First-principles data

According to DFT (r2SCAN), scheelite-type yttrium arsenate has a single-crystal elastic constant C16 of 25.4 GPa. At the DFT (r2SCAN) level, YCuS2 [P2/m] shows an electron effective mass for density of states calculations of 0.50 m₀, a NC (300 K) of 8.8e+18 per cm³, an E_CB2 − E_CB1 of 0.50 eV, an effective mass of holes of 1.0 m₀, a hole density-of-states effective mass of 1.2 m₀ and a Nv at room temperature of 3.2e+19 per cm³. At the HSE12s level, MoW5Co2 [P-4m2] (remark: doubtful) shows an excess enthalpy over a mechanical mixture of Pm-3n Mo3Co and Pm-3n W3Co of -3.231 meV/atom. According to r²SCAN+rVV10, monoclinic HfZrO4 (001) [ferroelectric hafnia (100)] grown on Zr3GeO8 (001) has a work of separation W_sep of 3.38 J/m2, a closest atomic contact across the interface of 2.14 Å and an interface dipole potential step ΔV of 0.11 eV. According to DFT (r2SCAN), YMgNpO6 [P-31c] has an E_hull of 56 meV/atom, a cohesive energy of 6.10 eV per atom, a D_calc of 6.22 g/cm³ and a formation energy per atom including spin-orbit coupling of -3.120 eV per atom. At the DFT (r2SCAN) level, TiW2Au [P4/nmm, tetragonal] shows a bulk modulus B of 222 GPa. According to DFT (r2SCAN), La4IrGa12 [Im-3m, cubic] has an electronic density of states at the Fermi level N(EF) of 0.36 per eV per atom. According to r²SCAN+rVV10 with HSE06 band edges, Cs2Se3 (010) on a tetragonal PbTiO3 (100) substrate has a VBO (film relative to the substrate) of 0.78 eV and a CBO (film relative to the substrate) of -0.44 eV.